crystal & symmetry & method & result \\
\hline
tetragonal IrThSi$_3$ & No. 107 & DFT-r2SCAN & nearest-neighbour bond length d(Ir–Si) 2.38 Å; nearest-neighbour bond length d(Th–Si) 3.12 Å \\
monoclinic CdTeBr$_6$ & No. 12 & r2SCAN+rVV10 & nearest-neighbour bond length d(Te–Br) 2.68 Å; nearest-neighbour bond length d(Cd–Br) 2.74 Å \\
monoclinic Sc$_5$CCl$_8$ & No. 12 & DFT-r2SCAN & nearest-neighbour bond length d(Sc–C) 2.22 Å; nearest-neighbour bond length d(Sc–Cl) 2.54 Å \\
tetragonal Al$_2$CuRh & No. 123 & DFT-r2SCAN & nearest-neighbour bond length d(Cu–Al) 2.57 Å; nearest-neighbour bond length d(Rh–Al) 2.57 Å \\
orthorhombic Ga$_2$Pd$_2$Hf & No. 59 & DFT-r2SCAN & nearest-neighbour bond length d(Pd–Ga) 2.52 Å; nearest-neighbour bond length d(Hf–Pd) 2.90 Å \\
rhombohedral Ga$_3$SrTl$_3$I$_8$ & No. 166 & r2SCAN+rVV10 & nearest-neighbour bond length d(Ga–I) 3.27 Å; nearest-neighbour bond length d(Sr–I) 3.29 Å; nearest-neighbour bond length d(Tl–I) 3.46 Å \\
monoclinic SnThLi$_2$Se$_4$ & No. 10 & r2SCAN+rVV10 & nearest-neighbour bond length d(Li–Se) 2.83 Å; nearest-neighbour bond length d(Th–Se) 2.87 Å; nearest-neighbour bond length d(Sn–Se) 2.97 Å \\
inverse Heusler GaNiMn$_2$ & No. 216 & DFT-r2SCAN & nearest-neighbour bond length d(Mn–Ga) 2.56 Å; shortest Mn–Mn distance 2.56 Å; nearest-neighbour bond length d(Mn–Ni) 2.56 Å \\
triclinic C$_5$H$_5$ON$_3$ & No. 2 & r2SCAN+rVV10 & nearest-neighbour bond length d(H–N) 1.01 Å; nearest-neighbour bond length d(C–H) 1.08 Å; nearest-neighbour bond length d(C–O) 1.24 Å; nearest-neighbour bond length d(C–N) 1.33 Å \\
cubic HoNaRb$_2$F$_6$ & No. 225 & DFT-r2SCAN & nearest-neighbour bond length d(Ho–F) 2.15 Å; nearest-neighbour bond length d(Na–F) 2.26 Å; nearest-neighbour bond length d(Rb–F) 3.11 Å \\
monoclinic C$_{14}$H$_{12}$N$_2$O$_2$ & No. 14 & r2SCAN+rVV10 & nearest-neighbour bond length d(H–O) 1.00 Å; nearest-neighbour bond length d(C–H) 1.08 Å; nearest-neighbour bond length d(C–N) 1.29 Å; nearest-neighbour bond length d(C–O) 1.35 Å; shortest C–C distance 1.39 Å \\
RhTh4Te2Se & P2/m & r2SCAN+rVV10 & nearest-neighbour bond length d(Rh–Th) 2.83 Å; nearest-neighbour bond length d(Th–Se) 2.96 Å; nearest-neighbour bond length d(Th–Te) 3.17 Å \\